Simulation summary

According to r2SCAN+D4, Cl6O8S5 (space group No. 5) has a volume of the unit cell (38 atoms) of 802.9 Å³.
According to r²SCAN, strontium azide (space group No. 140) has a volume of the unit cell of 424.5 Å³, a number of formula units Z of 4 and a volume per atom of 15.16 Å³.